DFT results

Q: What does r2SCAN give for hexagonal Cs₃TaF₈ (P6₃mc)?
A: The E_f is -3.38 eV/atom.

Task: estimate the LDA result for cubic ruthenium ditelluride (P = 3 GPa).
Answer: bulk modulus K 154 GPa

Q: What does r²SCAN+rVV10 give for rhombohedral La₈Si₃Te₄S (R-3m)?
A: The spectral width of the indefinite-permittivity range is 0.00 eV and the average interband contribution to Im(ε) in the 800–2500 nm range is 5.4.

Task: estimate the r2SCAN result for LiGd2RhO6 (P21/c).
Answer: net magnetic moment μ 1.20 μ_B/atom

In experiments on unstrained SiO2 (amorphous, fused silica), the band gap is 8.9 eV.
Q: What does PBEsol give for moganite (SiO2) (C2/c) (+1.5% shear strain between [010] and [001])?
A: The calculated electronic band gap is 5.67 eV.

Task: estimate the r2SCAN result for orthorhombic Ca₅Zr₃F₂₂ (P2₁2₁2).
Answer: average on-site harmonic force constant for calcium 123 N/m, average on-site harmonic force constant for zirconium 452 N/m and average on-site harmonic force constant for fluorine 119 N/m

Q: What does r²SCAN+rVV10 give for cubic Pd₄InSb₁₂ (Im-3)?
A: The asymmetry parameter of the electric field gradient at Sb is 0.79, the magnitude of CQ(Sb) is 100 MHz and the position of the highest-frequency peak in the antimony NQR spectrum is 27.4 MHz.

Task: estimate the r2SCAN result for monoclinic Sc₃SiSe₂ (C2/c).
Answer: average phonon frequency of the Sc atoms 190 cm⁻¹, average phonon frequency of the Si atoms 300 cm⁻¹ and average phonon frequency of the Se atoms 152 cm⁻¹

Q: What does r²SCAN+rVV10 give for Fm-3m CaF2(110) on C2/c Y2SiO5(20-1)?
A: The work of separation is 1.00 J/m², the shortest film–substrate distance is 2.16 Å and the interface dipole is -1.52 eV.

Q: What does HSE06 give for tetragonal AgCd₂InS₄ (I-42m) (P = 1.5 GPa)?
A: The calculated electronic band gap is 1.80 eV.

Task: estimate the r2SCAN result for monoclinic YTa(PO₄)₂(SO₄) (Cc) (remark: signs depend on the cell's orientation).
Answer: SHG coefficient d33 -1.41 pm/V, SHG coefficient d31 1.34 pm/V, SHG coefficient d11 1.21 pm/V, SHG coefficient d12 -1.19 pm/V, SHG coefficient d13 -0.62 pm/V and SHG coefficient d32 0.23 pm/V

Q: What does r²SCAN+rVV10 give for rhombohedral Ca₂BiS (R-3m)?
A: The average Bader volume per Ca atom is 14.3 Å^3, the average Bader volume per Bi atom is 47.3 Å^3 and the average Bader volume per S atom is 33.8 Å^3.

Task: estimate the r2SCAN result for rhombohedral K₃CS₃Cl (R-3c).
Answer: E_f -1.08 eV/atom

Task: estimate the r²SCAN+rVV10 with HSE06 band edges result for a MoSTe/PbI₂ heterobilayer.
Answer: conduction-band edge of MoSTe above that of PbI₂ 0.986 eV

Task: estimate the HSE06 result for tetragonal ordered SrPt₂Sb₁.₅As₀.₅ (P-4m2).
Answer: calculated Eg (with SOC) 0.00 eV

Q: What does r²SCAN+rVV10 give for CuAu (101) on top of Co-terminated CoSi (111)?
A: The work of separation is 2.49 J/m², the Wad (capped at 2γ_metal) is 2.49 J/m², the angle of contact is 39 degrees and the vertical distance across the interface is 1.60 Å.